Simulation summary

Q: What does GGA-PBE give for Sn3SiO8 in P2/m?
A: The unit cell volume is 136.6 Å³ and the number of formula units Z is 1.

Q: What does r2SCAN meta-GGA give for Li₃Pd₂H₃ in Pmmm, orthorhombic?
A: The unit cell volume is 250.6 Å³ and the number of formula units Z is 3.

Task: estimate the GGA-PBEsol result for SrTaN₂ in R3̄m, rhombohedral.
Answer: unit cell volume (hexagonal axes, 12 atoms) 154.9 Å³

Q: What does GGA-PBEsol give for HgCd₄S₂Se₃ in R3m, rhombohedral?
A: The unit cell volume (hexagonal axes) is 805.5 Å³ and the number of atoms in the cell is 30.

Task: estimate the OFR2 result for CuHf₂As₃ in P4̄m2, tetragonal.
Answer: unit cell volume 105.8 Å³ and number of atoms in the cell 6

Q: What does r²SCAN+D3(BJ)-ATM give for YGaTe3 in Cmc21?
A: The unit cell volume (20 atoms) is 684.6 Å³ and the volume per atom is 34.23 Å³.

Task: estimate the r2SCAN meta-GGA result for In3AsS3 in Amm2.
Answer: unit cell volume (14 atoms) 394.8 Å³ and volume per atom 28.20 Å³

Task: estimate the HISS result for Hg₂BeTe₃ in P3̄m1, trigonal.
Answer: unit cell volume (6 atoms) 148.8 Å³ and volume per atom 24.81 Å³

Q: What does GGA-PBE give for TbLa₃V₈As₈ in P4/mmm, tetragonal?
A: The unit cell volume is 378.2 Å³ and the number of atoms in the cell is 20.

Task: estimate the r2SCAN meta-GGA result for CoOs₂Ir₅ in P4/nmm, tetragonal.
Answer: unit cell volume 221.4 Å³ and number of formula units Z 2

Q: What does r2SCAN meta-GGA give for Mn2As2O7 in P-31m?
A: The unit cell volume (Z = 1) is 159.1 Å³.

Task: estimate the r2SCAN meta-GGA result for Hf₃FeAl₁₂ in P4/mmm, tetragonal.
Answer: unit cell volume (16 atoms) 257.0 Å³ and volume per atom 16.06 Å³

Task: estimate the GGA-PBE result for PbSb2O6 in R-3m.
Answer: unit cell volume (hexagonal axes, Z = 9) 1093 Å³ and volume per atom 13.50 Å³

Q: What does PET-OMAD-S (machine-learned potential) give for Al3In3Ga2N8 in Cm?
A: The unit cell volume is 400.2 Å³ and the number of formula units Z is 2.

Q: What does GGA-PBEsol give for Zr₃PtGa₅ in P6̄2m, hexagonal?
A: The unit cell volume (9 atoms) is 153.3 Å³.

Task: estimate the TM result for SrAgAs in P6̄m2, hexagonal.
Answer: unit cell volume (Z = 1) 73.96 Å³

Q: What does r2SCAN meta-GGA give for Fe8Co in I4/mmm?
A: The unit cell volume (18 atoms) is 209.7 Å³.

Task: estimate the vdW-DF2 result for Cr₅W₂ in I4/mmm, tetragonal.
Answer: unit cell volume 191.4 Å³ and number of atoms in the cell 14

Q: What does TPSS give for ordered Ba₀.₂₅Sr₀.₇₅O₂ in Pmm2, orthorhombic?
A: The unit cell volume (12 atoms) is 223.8 Å³.

Task: estimate the MACE-MPA-0 (machine-learned potential) result for HfTiV2O8 in Imm2.
Answer: unit cell volume 266.3 Å³ and number of atoms in the cell 24

Task: estimate the r2SCAN meta-GGA result for Zr2Se3 in P-31c.
Answer: unit cell volume 474.6 Å³ and number of formula units Z 4

Task: estimate the r2SCAN meta-GGA result for BaNi₂Al₃ in Cmcm, orthorhombic.
Answer: unit cell volume 432.0 Å³, number of formula units Z 4 and volume per atom 18.00 Å³

Task: estimate the PET-OMat-S (machine-learned potential) result for KNaSrSn in F4̄3m, cubic.
Answer: unit cell volume 547.5 Å³ and number of formula units Z 4

Task: estimate the WC result for CdZn₂HgSe₃Te in Cm, monoclinic.
Answer: unit cell volume 440.3 Å³ and number of formula units Z 2

Q: What does HSE06 hybrid DFT give for CoCu in P6₃/mmc, hexagonal?
A: The unit cell volume (Z = 2) is 47.05 Å³.

Task: estimate the r2SCAN meta-GGA result for La4SnPb3O4 in I4mm.
Answer: unit cell volume (Z = 2) 577.8 Å³

Q: What does optB86b-vdW give for TiIrRhSn in I4̄m2, tetragonal?
A: The unit cell volume (Z = 2) is 125.4 Å³.

Q: What does HISS give for La2NiInC in P4/mmm?
A: The unit cell volume (Z = 1) is 112.8 Å³.

Q: What does GGA-PBE give for ScYN₂ in I4₁/amd, tetragonal?
A: The unit cell volume is 211.3 Å³ and the number of atoms in the cell is 16.

Q: What does r2SCAN meta-GGA give for BaTiF₆ in R3̄, rhombohedral?
A: The unit cell volume (hexagonal axes) is 337.4 Å³ and the number of atoms in the cell is 24.

Q: What does DFT-LDA give for ZrRh₃B in Pm3̄m, cubic?
A: The unit cell volume is 67.32 Å³, the number of atoms in the cell is 5 and the volume per atom is 13.46 Å³.

Q: What does PET-MAD-S 1.6 (machine-learned potential) give for ordered In₀.₇₅Ga₀.₂₅Se in Cmmm, orthorhombic?
A: The unit cell volume is 393.9 Å³ and the number of atoms in the cell is 16.